Computed values

DFT-r2SCAN predicts that LiYbSn (space group P63/mmc) has a ΔEf of -0.62 eV atom⁻¹.
r2SCAN+rVV10 gives MgV2O5 (space group Cmcm) a ΔEf of -2.75 eV atom⁻¹.
DFT-r2SCAN gives MoSi (space group Pm-3m) a ΔEf of -0.04 eV atom⁻¹.
DFT-PBE predicts that Pb3O2Te (space group P21/m) has a ΔEf of -0.85 eV atom⁻¹.
DFT-r2SCAN predicts that SrIr2Sn2 (space group P4/nmm) has a ΔEf of -0.52 eV atom⁻¹.
DFT-r2SCAN gives BAsO3 (space group R3) a ΔEf of -1.87 eV atom⁻¹.
r2SCAN+U predicts that LiFeSiO4 (space group Pna21) has a ΔEf of -2.43 eV atom⁻¹.
r2SCAN+U+rVV10 gives CsFeBr4 (space group Pnma) a ΔEf of -1.18 eV atom⁻¹.